Computed values

We ran r2SCAN meta-GGA on 119Sn Mössbauer spectroscopy of SnK₂S₆O₂₁ (P3̄) and found that its Sn isomer shift relative to CaSnO₃ or SnO₂ is -0.13 mm/s, its Sn quadrupole splitting is -0.44 mm/s, its V_zz at the Sn nucleus is 5.29 ×10²¹ V/m² and its Sn quadrupolar asymmetry parameter η_Q is 0.00. When ZnMoNb₁₄ (P4/mmm) is calculated with r2SCAN meta-GGA (remark: metallic, and in good metals electrons carry most of the heat), the ratio of bulk to shear moduli (K/G) is 7.12, the longitudinal speed of sound is 4.92 km/s, the shear-wave speed c_s is 1.69 km/s, the average elastic wave velocity v_m is 1.92 km/s, the Debye temperature θ_D is 220 K and the minimum lattice contribution to the thermal conductivity is 0.68 W/mK. We ran r2SCAN meta-GGA on CsLuW2O8 (P2/c) and found that its bulk modulus −V(∂P/∂V) is 36.1 GPa. We ran r²SCAN+rVV10 on ScSI (Pmmn) and found that its calculated E_g is 2.0 eV. We ran r2SCAN meta-GGA on CuPtPdTi (I4̄m2) and found that its 3d orbital population per Cu atom (occupied states) is 9.7 and its normalized first moment of the occupied Cu 3d projected density of states about E_F is -2.89 eV. We ran r2SCAN meta-GGA on Ti₂ScN (Cmmm) and found that its absorption cross section per particle volume (C_abs/V) for a small sphere immersed in water, 400 to 700 nm is 22 μm²/μm³ and its absorption cross section per particle volume (C_abs/V) for a small sphere immersed in water, 700 to 1350 nm is 5.4 μm²/μm³. We ran r²SCAN+rVV10 on Mg₂RbCs₃Br₈ (P3̄m1) and found that its calculated E_g is 4.8 eV. We ran r2SCAN meta-GGA on Mg2ZnAs2 (P3m1) and found that its bulk elastic modulus is 63 GPa. When V₅CaO₇ (P2₁) is calculated with r²SCAN+U, the largest local moment is 2.10 Bohr magnetons, the magnetisation μ_0M is 0.00 T and the energy of the lowest non-ferromagnetic order relative to the ferromagnetic state is -162 meV per magnetic atom. We ran r²SCAN+U on LiAgPuF6 (P-31c) and found that its Pu magnetic moment is 3.52 Bohr magnetons. We ran r²SCAN+rVV10 on C₂₀H₂₂B₂N₂O₁₄ (P1̄) and found that its ratio of bulk to shear moduli (K/G) is 2.33, its longitudinal speed of sound is 4.61 km/s, its shear-wave speed c_s is 2.41 km/s, its average elastic wave velocity v_m is 2.69 km/s, its Debye temperature θ_D is 390 K and its minimum lattice contribution to the thermal conductivity is 1.2 W/mK. We ran r²SCAN+D3(BJ) on NaRa2O6Br (Fm-3m) and found that its atomic volume is 14 Å^3/atom. We ran r²SCAN+rVV10 with HSE06 band edges on an As-on-S antisite in ScAsS₃ (Pnma) (site 4c at 0.3 0.25 0.21) and found that its (1+/0) level relative to the valence band maximum is 0.68 eV, its (1+/0) level's depth below the conduction band minimum is 0.91 eV, its (0/1-) level relative to the valence band maximum is 1.04 eV and its (0/1-) level's depth below the conduction band minimum is 0.55 eV. We ran r2SCAN meta-GGA on Rh₃MnHf₄ (P4/mmm) and found that its bulk elastic modulus is 187 GPa. We ran r2SCAN meta-GGA on tin(IV) sulfate (P2₁/c) and found that its shortest S–O bond length is 1.41 angstrom and its shortest Sn–O bond length is 2.03 angstrom. When Al₄NiBa (Cmcm) is calculated with r2SCAN meta-GGA, the shear elastic modulus is 48.3 GPa, the modulus of elasticity is 114 GPa, the Poisson's ratio (μ) is 0.18, the density is 4.17 g/cm^3, the bulk modulus −V(∂P/∂V) is 58.0 GPa and the elastic anisotropy index Aᵁ is 0.29. When PtNi₃ (P6₃/mmc) is calculated with r2SCAN meta-GGA, the ε_2^inter(3 eV) is 12 and the ε_2^inter(5 eV) is 5.8. We ran r²SCAN+rVV10 on Ba₂Sb₂O₂Se₃ (C2/m) and found that its C46 is 6.5 GPa. When Sn₃Zn₃La₂ (Pmmm) is calculated with r2SCAN meta-GGA, the ρλ figure of merit along the worst transport axis is 18.6 ×10⁻¹⁶ Ω m². We ran r²SCAN+rVV10 on P42/mnm MgF2(110) on Fm-3m KCl(100) and found that its interface separation energy is 0.335 J m-2, its shortest distance across the interface is 2.81 angstrom and its interface dipole barrier is 0.691 eV. When Ra2CuO2Br (R-3m) is calculated with r²SCAN+rVV10, the valence-band separation E_v1 − E_v2 is 0.00 eV. We ran HSE06 with spin–orbit coupling on electrons in Ba2TeSe (Pmmn) and found that its Seebeck coefficient S at T = 900 K and doping concentration 1e+18 cm⁻³ is -633 μV K⁻¹, its Seebeck coefficient S at T = 900 K and doping concentration 1e+19 cm⁻³ is -435 μV K⁻¹, its Seebeck coefficient S at T = 900 K and doping concentration 1e+20 cm⁻³ is -242 μV K⁻¹ and its Seebeck coefficient S at T = 900 K and doping concentration 1e+21 cm⁻³ is -85 μV K⁻¹. When MgAg₂Te₂ (P4₂/nmc) is calculated with r²SCAN+rVV10, the formation energy from the elements is -0.4 eV per atom. When Cd₈S₆SeTe (R3m) (+2% uniaxial strain along [0001]) is calculated with GGA-PBEsol, the lowest optical phonon frequency at Γ (imaginary shown as negative) is 17.30 cm^-1. We ran r2SCAN meta-GGA on Nb₃Ti₂Hf₂ (R3̄m) and found that its V_zz at the Hf nucleus is -2.67 ×10²¹ V/m², its Hf quadrupolar asymmetry parameter η_Q is 0.00, its unsigned quadrupole coupling constant (QCC) of Hf is 217 MHz, its max. NQR freq. (Hf) is 46.5 MHz, its V_zz at the Ti nucleus is -0.08 ×10²¹ V/m² and its Ti quadrupolar asymmetry parameter η_Q is 0.00. We ran r2SCAN meta-GGA on YRe2 (P63/mmc) and found that its average atomic basin volume of yttrium from Bader analysis is 13.9 Å³ and its average atomic basin volume of rhenium from Bader analysis is 20.9 Å³. When Ru₃Nb (100) (I4/mmm) (3.8 Å film) is calculated with HSE06 hybrid DFT, the work function Φ is 4.1 eV. We ran optB86b-vdW on ordered Sn₀.₅Si₀.₅Se (Pmc2₁) and found that its density is 5.27 g/cm^3 and its E_compound − E_competing phases is 137 meV atom⁻¹. When AgZr₂Y (P4mm) is calculated with r2SCAN meta-GGA, the shear elastic modulus is 37.9 GPa, the modulus of elasticity is 98.2 GPa, the Poisson's ratio (μ) is 0.29, the density is 6.65 g/cm^3, the bulk modulus −V(∂P/∂V) is 79.4 GPa and the elastic anisotropy index Aᵁ is 0.71. We ran r2SCAN meta-GGA on Pt₇Sc (211) (Fm3̄m) and found that its E_surf is 1.9 J m-2. We ran r2SCAN meta-GGA on Pd₃Fe (I4/mmm) and found that its 3d orbital population per Fe atom (occupied states) is 6.4, its normalized first moment of the occupied Fe 3d projected density of states about E_F is -3.84 eV, its 4d orbital population per Pd atom (occupied states) is 9.3 and its normalized first moment of the occupied Pd 4d projected density of states about E_F is -2.89 eV. We ran r²SCAN+rVV10 on CsScNpS5 (Cmcm) and found that its magnetic moment is 0.4 μ_B/atom.